| formula | space group | method | remark | result |
|---|---|---|---|---|
| FeNi2Sb | Fm-3m | DFT (PBEsol) | not the ground state | volume of the conventional unit cell (Z = 4) 207.7 Å³; volume per atom 12.98 Å³ |
| YGaO3 | Pnma | r²SCAN+rVV10 | - | volume of the conventional unit cell (Z = 4) 244.8 Å³; volume per atom 12.24 Å³ |
| Zr$_{2}$Ni$_{2}$InSb (zirconium nickel indium antimonide) | I$\bar{4}$2d, #122 | DFT (PBEsol) | - | volume of the conventional unit cell 446.3 Å³; number of formula units Z 4 |
| monoclinic HfO2 | P21/c | MACE-MPA-0+D3(BJ) (machine-learned potential) | - | volume of the conventional unit cell (12 atoms) 138.8 Å³ |
| CaLa$_{2}$SiO$_{6}$ | R$\bar{3}$, #148 | LAK | - | volume of the conventional unit cell (hexagonal axes) 380.8 Å³; number of atoms in the cell 30 |
| Hg2MnF6 | P42/mnm | r²SCAN+U | - | volume of the conventional unit cell (18 atoms) 277.2 Å³ |
| NiCu4Al2 | R-3m | EAM (force field) | doubtful: it relaxed to a cell whose proportions differ from the given one's by over 8% | volume of the conventional unit cell (hexagonal axes) 275.1 Å³; number of formula units Z 3 |
| Ti-Pt compound Ti$_{2}$Pt$_{3}$ | Cmcm, #63 | DFT (r2SCAN) | - | volume of the conventional unit cell 311.8 Å³; number of atoms in the cell 20 |
| Sc$_{3}$Al$_{2}$N$_{5}$ (scandium aluminum nitride) | C2/m, #12 | PET-MAD-S 1.6 (machine-learned potential) | - | volume of the conventional unit cell 202.4 Å³; number of formula units Z 2 |
| Y$_{2}$SiO$_{5}$ (yttrium orthosilicate) | Pnma, #62 | MACE-MPA-0 (machine-learned potential) | - | volume of the conventional unit cell (Z = 4) 491.9 Å³ |
| Gd2MoC2 | Pnma | PBE+U | - | volume of the conventional unit cell (Z = 4) 354.2 Å³; volume per atom 17.71 Å³ |
| LiMgMn$_{2}$Te$_{4}$ (lithium magnesium manganese telluride) | I$\bar{4}$, #82 | r²SCANh | - | volume of the conventional unit cell 509.4 Å³; number of atoms in the cell 16; volume per atom 31.84 Å³ |
| In$_{3}$BN$_{2}$P$_{2}$ | P$\bar{4}$m2, #115 | TM | - | volume of the conventional unit cell 133.0 Å³; number of formula units Z 1 |
| CaMgS$_{2}$ (calcium magnesium sulfide) | P4/mmm, #123 | r²SCAN+D4 | - | volume of the conventional unit cell 81.50 Å³; number of formula units Z 1 |
| Ru-Ga-Al compound Ru$_{2}$GaAl | P4/mmm, #123 | DFT (r2SCAN) | - | volume of the conventional unit cell 53.47 Å³; number of formula units Z 1 |
| CdHgTe$_{2}$ (cadmium mercury telluride) | R3m, #160 | DFT (PBEsol) | - | volume of the conventional unit cell (hexagonal axes) 410.3 Å³; number of atoms in the cell 12 |
| Mg$_{4}$STe$_{2}$Se | Pm, #6 | LDA+SOC | - | volume of the conventional unit cell 221.3 Å³; number of formula units Z 1; volume per atom 27.66 Å³ |
| LiCa5Zn5Sn | Imm2 | DFT (r2SCAN) | - | volume of the conventional unit cell 559.8 Å³; number of formula units Z 2 |
| V$_{2}$NbTe$_{6}$ (vanadium niobium telluride) | C2/m, #12 | MACE-MPA-0 (machine-learned potential) | - | volume of the conventional unit cell 482.0 Å³; number of atoms in the cell 18 |
| CdB2C2 | Pnnm | PET-OMat-S (machine-learned potential) | - | volume of the conventional unit cell (10 atoms) 114.0 Å³ |
| Ba2STe | R3m | revTPSS | - | volume of the conventional unit cell (hexagonal axes) 611.3 Å³; number of atoms in the cell 12 |
| U-Sn compound USn | I4$_{1}$/amd, #141 | DFT (r2SCAN) | doubtful: the cell isn't fully relaxed | volume of the conventional unit cell 212.1 Å³; number of formula units Z 4 |
| La-Zn-Ga compound LaZnGa | P6$_{3}$/mmc, #194 | hybrid DFT (HSE06) | - | volume of the conventional unit cell (6 atoms) 142.1 Å³; volume per atom 23.68 Å³ |
| In$_{2}$Ag$_{4}$Cl$_{5}$Br | P3m1, #156 | SevenNet-0 (machine-learned potential) | - | volume of the conventional unit cell (12 atoms) 386.3 Å³; volume per atom 32.19 Å³ |
| Al-Nb compound AlNb$_{3}$ | Fm$\bar{3}$m, #225 | DFT (PBEsol) | - | volume of the conventional unit cell (16 atoms) 273.2 Å³; volume per atom 17.08 Å³ |
| InGa$_{2}$AlSb$_{2}$As$_{2}$ | Cm, #8 | SevenNet-0 (machine-learned potential) | - | volume of the conventional unit cell (16 atoms) 451.9 Å³; volume per atom 28.24 Å³ |
| Ca$_{2}$TiVO$_{6}$ (calcium titanium vanadium oxide) | P4/mmm, #123 | PET-OMat-S (machine-learned potential) | - | volume of the conventional unit cell 115.8 Å³; number of formula units Z 1 |
| MgCoO$_{2}$ (magnesium cobalt oxide) | Pmn2$_{1}$, #31 | rigid-ion Morse (force field) | - | volume of the conventional unit cell 96.17 Å³; number of atoms in the cell 8 |
| Li-Sc-Pd compound LiScPd$_{2}$ | P4/mmm, #123 | DFT (PBEsol) | - | volume of the conventional unit cell (4 atoms) 60.52 Å³ |
| Sc$_{2}$Pt$_{2}$SnTe (scandium platinum tin telluride) | P$\bar{4}$m2, #115 | r²SCAN+rVV10 | - | volume of the conventional unit cell 128.1 Å³; number of atoms in the cell 6 |
| Ca-Mg-Au compound CaMg$_{2}$Au$_{4}$ | I4/mmm, #139 | DFT (r2SCAN) | - | volume of the conventional unit cell 274.1 Å³; number of formula units Z 2 |
| Ni3In2 | P-3m1 | DFT (LDA) | - | volume of the conventional unit cell (5 atoms) 74.24 Å³ |